DFT results

When C₃H₃Br₂Cu₂N₃ [P6₃mc] is calculated with r2SCAN+rVV10 shifted to the HSE06 gap, the computed E_onset − E_g is 0.04 eV, the absorption threshold for vertical transitions at α = 10 μm⁻¹ is 2.41 eV, the α_dir(589 nm) is 4.3 per μm and the ideal solar conversion efficiency of a 0.5 micron thick PV cell without phonon-assisted absorption is 21.5 %.
When a neutral native Ag interstitial in Cs₂ScAgF₆ [Fm-3m] (40-atom simulation cell, with respect to the elemental phases) is calculated with WC (remark: doubtful: it includes the strain energy of another functional's geometry), the formation energy is 4.2 eV.
When Cl substituting for O (site 3 of 4) in Ba2VO4 [P21/c] (1 in 16) is calculated with r2SCAN+rVV10 (remark: doubtful: it includes the strain energy of another functional's geometry), the ΔE_sub is 2.6 eV.
In experiments on CdS (P63mc), the shear modulus is 15 GPa and the Young's modulus is 45 GPa. When cubic CdS [F-43m] is calculated with DFT (r2SCAN), the rigidity modulus is 17 GPa and the modulus of elasticity is 47 GPa.